Q: What does SOGGA11 give for tetragonal intermetallic VCo4Ga3 (P4/mmm) (remark: doubtful; another spin order may be lower)?
A: The magnetic moment per formula unit is 2.36 μB.

Q: What does r²SCAN+rVV10 give for orthorhombic intermetallic BaCu2Al3 (Cmcm)?
A: The net magnetic moment per f.u. is 0.00 μB.

Q: What does r²SCAN give for orthorhombic KTiF5 (potassium titanium fluoride) (Imma)?
A: The total magnetization is 0.00 μB per formula unit.

Q: What does r²SCAN give for triclinic Li4BeF6 (lithium beryllium fluoride) (P-1)?
A: The magnetic moment is 0.00 μB/formula unit.